Calculated properties

D03 Fe3Co (space group Fm-3m), T = 600 K by DFT (r2SCAN) => median mean free path (MFP) of heat-conducting phonons 23 nm, median speed of heat-carrying phonons 3.0 km/s, τ_median of heat-conducting phonons 6.9 ps
half-Heusler DyPtSb, T = 600 K by DFT (r2SCAN) => median mean free path (MFP) of heat-conducting phonons 13 nm, median speed of heat-carrying phonons 1.8 km/s, τ_median of heat-conducting phonons 5.9 ps
RuO2 (space group P42/mnm), at 600 K by DFT (r2SCAN) => median mean free path (MFP) of heat-conducting phonons 39 nm, median speed of heat-carrying phonons 4.2 km/s, τ_median of heat-conducting phonons 7.7 ps
monoclinic Ca2LaRuO6 (space group Pc), T = 300 K by DFT (r2SCAN) => median mean free path (MFP) of heat-conducting phonons 29 nm, median speed of heat-carrying phonons 3.2 km/s, τ_median of heat-conducting phonons 7.4 ps
monoclinic YAl3N4 (space group Cm), T = 600 K by DFT (r2SCAN) => median mean free path (MFP) of heat-conducting phonons 22 nm, median speed of heat-carrying phonons 3.9 km/s, τ_median of heat-conducting phonons 5.7 ps
GdFeO3-type SmTiO3, T = 300 K by r2SCAN+U => median mean free path (MFP) of heat-conducting phonons 47 nm, median speed of heat-carrying phonons 2.9 km/s, τ_median of heat-conducting phonons 15 ps
rhombohedral Cu3TaTeS3 (space group R3m), T = 600 K by DFT (r2SCAN) => median mean free path (MFP) of heat-conducting phonons 29 nm, median speed of heat-carrying phonons 2.0 km/s, τ_median of heat-conducting phonons 15 ps
orthorhombic Ba6TeSe4 (space group Cmcm), T = 300 K by r2SCAN+rVV10 => median mean free path (MFP) of heat-conducting phonons 19 nm, median speed of heat-carrying phonons 1.4 km/s, τ_median of heat-conducting phonons 13 ps
trigonal ordered MgTe0.2Se0.8 (space group P3m1), T = 300 K by r2SCAN+rVV10 => median mean free path (MFP) of heat-conducting phonons 58 nm, median speed of heat-carrying phonons 1.9 km/s, τ_median of heat-conducting phonons 28 ps
garnet-type Ca3In2Si3O12, T = 600 K by DFT (r2SCAN) => median mean free path (MFP) of heat-conducting phonons 15 nm, median speed of heat-carrying phonons 3.7 km/s, τ_median of heat-conducting phonons 3.8 ps
hexagonal Ba2Ag2SbP (space group P-6m2), T = 600 K by r2SCAN+rVV10 (remark: These force constants put the top of the spectrum at 240 cm⁻¹, where frozen waves give 228, so the fit is doubtful) => median mean free path (MFP) of heat-conducting phonons 8.3 nm, median speed of heat-carrying phonons 1.8 km/s, τ_median of heat-conducting phonons 4.7 ps
tetragonal Mg30CdZnO32 (space group P4/mmm), T = 300 K by DFT (r2SCAN) => median mean free path (MFP) of heat-conducting phonons 270 nm, median speed of heat-carrying phonons 5.8 km/s, τ_median of heat-conducting phonons 51 ps